{"formula": "Zr3NbAl2C2", "sg": "P3m1", "xc": "hybrid DFT (HSE06)", "incompressibility [GPa]": 148}
{"formula": "Al1 Th1", "sg": "#63", "xc": "DFT (r2SCAN)", "incompressibility [GPa]": 74}
{"formula": "Bi2 Ca1 S4", "sg": "#63", "xc": "r²SCAN+rVV10", "incompressibility [GPa]": 65}
{"formula": "Ga1 Rh1 Ru1 Ta1", "sg": "#119", "xc": "DFT (r2SCAN)", "incompressibility [GPa]": 250}
{"formula": "As1 Sb1 Sr2 Zn1", "sg": "#36", "xc": "r²SCAN+rVV10", "incompressibility [GPa]": 40}
{"formula": "Rb2Se2O7", "sg": "P1", "xc": "DFT (r2SCAN)", "incompressibility [GPa]": 16}
{"formula": "Mg2 Te3 Zn1", "sg": "#9", "xc": "r²SCAN+rVV10", "incompressibility [GPa]": 43}
{"formula": "BaSr2Mn2Si4O14", "sg": "C2", "xc": "r²SCAN+U", "incompressibility [GPa]": 107}
{"formula": "SmRh6Ge4", "sg": "P-6m2", "xc": "DFT (r2SCAN)", "incompressibility [GPa]": 196}
{"formula": "Ge2 Ni3 Si2 Zr1", "sg": "#6", "xc": "SevenNet-l3i5 (machine-learned potential)", "incompressibility [GPa]": 117}
{"formula": "Au1 Mg1 Ti1 Zn1", "sg": "#216", "xc": "DFT-LDA", "incompressibility [GPa]": 130}
{"formula": "L10 PdPt", "xc": "DFT (r2SCAN)", "incompressibility [GPa]": 223}
{"formula": "Pd1 Ta2", "sg": "#129", "xc": "PET-MAD-S 1.6 (machine-learned potential)", "incompressibility [GPa]": 166}
{"formula": "fluorite zirconium dioxide", "xc": "r²SCAN+rVV10", "incompressibility [GPa]": 262, "expt.": "ZrO2 (cubic, Fm-3m): bulk modulus = 239 GPa (film, nanostructure, nanocrystalline, 5-10 nm grains, stabilizer-free, derived from indentation, nanoindentation)"}
{"formula": "Nb3TeI4Cl3", "sg": "P3m1", "xc": "r²SCAN+rVV10", "incompressibility [GPa]": 24}
{"formula": "Br2 Ca1 Cl1 K1", "sg": "#63", "xc": "DFT (PBEsol)", "incompressibility [GPa]": 22}